Calculated properties

| crystal | space group | method | remark | result |
|---|---|---|---|---|
| Nd2MoN4 | Fddd | HSE06 hybrid DFT | 4f levels left out | calculated direct band gap 2.08 eV |
| W3Cr on amorphous HfSiO4 | - | r2SCAN meta-GGA | a learned potential made the glass; this method failed a lab check: effective work function on HfO₂ | WF_eff 4.263 eV |